Simulation summary

HSE06 predicts that Bi2SSe2 (Pnma) has a unit cell volume of 561.9 Å³ and a number of atoms in the cell of 20.

r2SCAN+rVV10 predicts that LiMgI3 (R3) has a volume of the conventional unit cell (hexagonal axes, 30 atoms) of 935.7 Å³ and a volume per atom of 31.19 Å³.

r2SCAN predicts that FeNi2Au (I4/mmm) has a volume of the unit cell (160 atoms) of 2035 Å³.

WC predicts that rhombohedral rubidium potassium copper phosphide Rb₃K₂CuP₂ (R-3m) has a unit-cell volume (hexagonal axes, 24 atoms) of 723.3 Å³.

PBEsol gives NiAl3 (P-6m2) a volume of the conventional unit cell of 56.97 Å³ and a number of atoms in the cell of 4.

r2SCAN predicts that hexagonal rhenium oxide ReO₃ (P6₃22) has a unit cell volume (8 atoms) of 90.36 Å³.

LDA gives tetragonal intermetallic AuNi₅Sn₂ (I4/mmm) a unit cell volume of 209.0 Å³, a number of formula units Z of 2 and a volume per atom of 13.06 Å³.

rev-vdW-DF2 predicts that monoclinic Hg₅Te₂I₂ (C2/m) has a unit cell volume (18 atoms) of 684.2 Å³.

HSE06 predicts that tetragonal RaAuTeF (P4/nmm) has a conventional cell volume (8 atoms) of 207.3 Å³.

r2SCAN predicts that hexagonal intermetallic RbAg₄In₆ (P-6m2) has a unit cell volume (Z = 1) of 267.2 Å³ and a volume per atom of 24.29 Å³.

r2SCAN+rVV10 predicts that AgGa2Te4 (R-3m) has a cell volume (hexagonal axes, Z = 3) of 635.0 Å³.

LDA predicts that monoclinic niobium platinum sulfide NbPtS₄ (C2/m) has a volume of the conventional unit cell of 217.0 Å³ and a number of atoms in the cell of 12.

PBE0 gives half-Heusler DyNiSb a volume of the conventional unit cell of 250.3 Å³ and a number of atoms in the cell of 12.

PBEsol gives monoclinic scandium tin oxide Sc₂Sn₂O₇ (C2/m) a cell volume V of 315.4 Å³ and a number of atoms in the cell of 22.

MACE-MPA-0 (machine-learned potential) predicts that tetragonal hafnium titanium selenide HfTiSe₄ (P-4m2) has a unit cell volume of 136.9 Å³ and a number of formula units Z of 1.

r2SCAN gives orthorhombic Ga₅PAs₄ (Imm2) a volume of the unit cell of 444.3 Å³ and a number of formula units Z of 2.

r2SCAN gives orthorhombic KCaCrO₄F (Pna2₁) a volume of the conventional unit cell (Z = 8) of 1178 Å³ and a volume per atom of 18.41 Å³.

r2SCAN+U predicts that monoclinic copper tantalum oxide Cu₃Ta₄O₁₂ (C2/m) has a unit cell volume (38 atoms) of 551.0 Å³.

r2SCAN+rVV10 predicts that Rb4N5(N3)I2 (Pmm2) has a volume of the unit cell (Z = 1) of 347.9 Å³.

rev-vdW-DF2 predicts that BiSb3Se8 (P1) has a unit cell volume (12 atoms) of 343.6 Å³.

MACE-MPA-0 (machine-learned potential) predicts that Mn6RuPd (Pm-3) (remark: not the ground state) has a conventional cell volume of 102.2 Å³ and a number of atoms in the cell of 8.

PBEsol gives tetragonal RaBaN₂H₂ (P4mm) a unit cell volume of 106.0 Å³ and a number of formula units Z of 1.

r2SCAN predicts that BaCa3Ti4O12 (P4/mmm) has a unit cell volume of 235.2 Å³ and a number of formula units Z of 1.

PET-OMat-S (machine-learned potential) predicts that cubic intermetallic GaHg (P2₁3) has a unit cell volume (8 atoms) of 187.7 Å³.

r2SCAN+U gives tetragonal copper cadmium oxide CuCd₄O₅ (I4/m) a unit cell volume of 246.8 Å³, a number of formula units Z of 2 and a volume per atom of 12.34 Å³.

PET-MAD-S 1.6 (machine-learned potential) predicts that rhombohedral Ge₄SSe₂Te (R3m) has a unit cell volume (hexagonal axes) of 579.1 Å³ and a number of formula units Z of 3.

r2SCAN predicts that rhombohedral rubidium potassium lithium arsenide Rb₃K₂LiAs₂ (R-3m) has a conventional cell volume (hexagonal axes) of 820.6 Å³ and a number of formula units Z of 3.

rev-vdW-DF2 predicts that Te2Se (P-3m1) has a cell volume V of 86.45 Å³ and a number of formula units Z of 1.

LDA gives h-BN (P6₃/mmc) a cell volume V of 34.90 Å³ and a number of formula units Z of 2.

PBE+D3(BJ) gives monoclinic copper gallium bromide CuGaBr₄ (P2/m) a conventional cell volume (6 atoms) of 148.6 Å³.

r2SCAN predicts that trigonal copper nickel telluride CuNiTe₂ (P3m1) has a cell volume V (4 atoms) of 93.80 Å³.

MACE-MPA-0 (machine-learned potential) predicts that monoclinic intermetallic La₄NiPt₃Sn₂ (Cm) has a unit cell volume (20 atoms) of 498.9 Å³ and a volume per atom of 24.95 Å³.